{"compound": "C5H12ClNO", "space_group": "P21/c", "method": "r2SCAN", "r2SCAN-calculated gap in the absence of spin-orbit effects [eV]": 4.80}
{"compound": "HfO2", "space_group": "Pca21", "system": "F on O's site next to Zr on Hf's site", "method": "PBE0", "remark": "some electrons of F_O–Zr_Hf(-3) may be the host's own", "(3-/0) level relative to the valence band maximum [eV]": 5.77}
{"compound": "Ga3Al2P3S3", "space_group": "Pmm2", "system": "O on P's site, site 2g at 0 0.17 0.24", "method": "r2SCAN with HSE06 band edges", "remark": "further charges may be stable", "0–0 transition energy for hole capture starting from charge state -1 [eV]": 1.41, "relaxation energy for hole capture in charge state -1 [eV]": 0.84, "mean phonon energy of the q → q + 1 hole-capture transition with q = -1 [meV]": 21, "lower bound to the Huang-Rhys S factor for hole capture at a centre in charge state -1": 40.3, "classical hole capture barrier (q = -1) [eV]": 0.10, "emission peak energy for radiative hole capture in charge state -1 [eV]": 0.57}
{"compound": "rubidium uranium neptunium telluride (Rb3U2NpTe6)", "space_group": "C2/m", "method": "r2SCAN+rVV10", "formation energy [eV atom⁻¹]": -1.31}
{"compound": "cesium thallium chromium bromide (Cs3Tl3CrBr8)", "space_group": "C2/m", "method": "r2SCAN+U+rVV10 shifted to the HSE06 gap", "index of refraction at 589 nm approximately perpendicular to the bc-plane": 1.78, "index of refraction for b-polarized light (589 nm)": 1.81, "principal index of refraction at λ = 589 nm with vibration direction 5° from c": 1.81}
{"compound": "potassium copper hafnium telluride (K2Cu2HfTe4)", "space_group": "C2/m", "method": "r2SCAN", "average volume per atom [Å³/atom]": 28.4}
{"compound": "intermetallic MnRh5Co2", "space_group": "I4/mmm", "method": "HSE06", "remark": "doubtful: it includes the strain energy of another functional's geometry", "formation energy [eV atom⁻¹]": -0.17}
{"compound": "D019 WIr3", "method": "PBEsol", "phonon resistivity ρph perpendicular to c at T = 300 K [μΩ cm]": 17.61, "300 K lattice-scattering resistivity along c [μΩ cm]": 14.18, "electron-phonon interaction constant lambda": 0.364, "electron MFP at 300 K [nm]": 7.274}
{"compound": "Sr8PtSi2O14", "space_group": "C2", "system": "electrons", "method": "HSE06+SOC", "Seebeck coefficient S at T = 900 K and doping concentration 1e+18 cm⁻³ [μV/K]": -735, "Seebeck coefficient S at T = 900 K and doping concentration 1e+19 cm⁻³ [μV/K]": -536, "Seebeck coefficient S at T = 900 K and doping concentration 1e+20 cm⁻³ [μV/K]": -337, "Seebeck coefficient S at T = 900 K and doping concentration 1e+21 cm⁻³ [μV/K]": -126}
{"compound": "cesium mercury arsenide (Cs4HgAs2)", "space_group": "R-3m", "method": "r2SCAN+SOC", "energy separation of the spin-split valence bands [meV]": 0.00, "VB spin-splitting coefficient α [eV Å]": 0.00, "conduction-band spin splitting Δc [meV]": 0.00, "CB spin-splitting coefficient α [eV Å]": 0.00}
{"compound": "K(O2)4", "space_group": "P1", "method": "r2SCAN+rVV10", "electron effective mass [m₀]": 3.70}
{"compound": "strontium magnesium nitride (Sr6Mg2N)", "space_group": "Fm-3m", "method": "r2SCAN", "bulk elastic modulus [GPa]": 21}
{"compound": "titanium palladium germanide (Ti2Pd9Ge)", "space_group": "P4/mmm", "method": "r2SCAN", "average atomic basin volume of titanium from Bader analysis [Å3]": 9.5, "average atomic basin volume of palladium from Bader analysis [Å3]": 16.0, "average atomic basin volume of germanium from Bader analysis [Å3]": 13.9}
{"compound": "silver cadmium aluminum telluride (AgCd2AlTe4)", "space_group": "I-42m", "method": "Boltzmann equation in the hybrid HSE06", "proportion of lattice thermal conductivity due to interband phonon tunnelling at 300 K (Boltzmann transport, HSE06) [%]": 3.04, "κL,max/κL,min at 300 K (HSE06, BTE)": 1.03, "HSE06 Boltzmann-transport lattice thermal conductivity κl along the poorest-conducting direction at 300 K [W/(m·K)]": 2.56, "average phonon linewidth as a percentage of frequency at 300 K from a BTE calculation at the HSE06 level [%]": 2.21, "average lattice thermal conductivity at 300 K (HSE06) [W/(m·K)]": 2.6}
{"compound": "hexagonal BN", "system": "uniaxially strained by -0.75% along [1-100]", "method": "LDA", "lowest zone-centre optic mode frequency (negative when imaginary) [1/cm]": 37.46}
{"compound": "MoHS", "space_group": "P21/m", "method": "r2SCAN+rVV10", "average volume per atom [Å³/atom]": 14.4}
{"compound": "Sr3Si0.75Ge0.25O", "space_group": "Pnma", "system": "chemically disordered alloy", "method": "HSE06", "theoretical bandgap [eV]": 0.69}
{"compound": "indium gallium aluminum arsenide (In4Ga3AlAs8)", "space_group": "P-4m2", "method": "r2SCAN", "remark": "doubtful", "optical reflectance for 589 nm light [%]": 35.59, "real refractive index (589 nm)": 3.855, "extinction coefficient at 589 nm": 0.607, "real refractive index (193 nm)": 1.463}
{"compound": "TaPt2", "space_group": "Immm", "method": "PBEsol", "resistivity ρ at 300 K [μΩ cm]": 12.0}
{"compound": "rubidium ytterbium sulfide (RbYbS2)", "space_group": "R-3m", "method": "r2SCAN+rVV10", "formation energy [eV atom⁻¹]": -1.94}
{"compound": "magnesium indium tungsten oxide (Mg2InWO6)", "space_group": "P1", "method": "r2SCAN+U", "theoretical band gap of the nonpolar reference structure [eV]": 1.19}
{"compound": "Y deposited on InP(001)", "method": "r2SCAN with HSE06 band edges", "remark": "this method failed a lab check: a barrier's change between two contacts on one III–V crystal; this method failed a lab check: a barrier's change between two nitrides or other such compounds on Si or Ge", "n-type Schottky barrier height [eV]": -0.0648, "p-type Schottky barrier height [eV]": 1.40}
{"compound": "MgAu2Al", "space_group": "P4/mmm", "method": "r2SCAN", "resistivity–mean free path product along the worst axis [×10⁻¹⁶ Ω m²]": 12.0}
{"compound": "indium molybdenum oxide (In2MoO6)", "space_group": "P42/mnm", "method": "r2SCANh", "low-frequency dielectric constant": 40.5}
{"compound": "C18H16N2O", "space_group": "P-1", "method": "r2SCAN+rVV10", "electron effective mass [m₀]": 2.80}
{"compound": "intermetallic YNi4Cu", "space_group": "P-6m2", "method": "r2SCAN", "theoretical bandgap [eV]": 0.00}
{"compound": "titanium palladium selenide (Ti6PdSe2)", "space_group": "P-62m", "method": "r2SCAN", "zz component of the Se electric-field-gradient tensor in its principal axis system [×10²¹ V/m²]": -2.38, "(Vxx − Vyy)/Vzz at the Se site": 0.00}
{"compound": "VTeF2", "space_group": "P2/c", "method": "r2SCAN+U+rVV10", "resistivity–mean free path product along the worst axis [×10⁻¹⁶ Ω m²]": 535}
{"compound": "strontium germanide (SrGe)", "system": "film with its surfaces parallel to the (001) planes, thickness ≈ 10 Å", "method": "HSE06", "theoretical bandgap [eV]": 0.00}
{"compound": "Mg3(BO3)2", "space_group": "Pnnm", "system": "Sm on Mg's site, site 4f at 0 0.5 0.19, in the growth that favours it most", "method": "r2SCAN with HSE06 band edges", "remark": "further charges may be stable", "charge-state +1 formation energy (EF at the VB maximum) [eV]": -2.50, "charge-state 0 formation energy (EF at the VB maximum) [eV]": 3.39, "charge-state -1 formation energy (EF at the VB maximum) [eV]": 8.54}
{"compound": "TeSe2", "space_group": "C2", "system": "Ga substituting for Te, 1 in 8", "method": "r2SCAN+rVV10", "remark": "doubtful: it includes the strain energy of another functional's geometry", "energy of substitution [eV]": -0.63}
{"compound": "I41/amd Sn(100) on Ia-3 Gd2O3(110)", "method": "r2SCAN+rVV10", "minimum distance across the interface d_min [Å]": 2.14, "dipole potential step across the interface [eV]": 1.71}